Computed values

| Compound | Symmetry | Functional | Cell volume V (10 atoms) [Å³] |
|---|---|---|---|
| CaRu2GeAs | I4mm, No. 107 | PET-OMat-S (machine-learned potential) | 184.4 |